Calculated properties

C10H10Br2Cl4CuN2 (C2/c) was studied in HSE06, where its calculated direct gap Eg^dir equals 3.09 eV.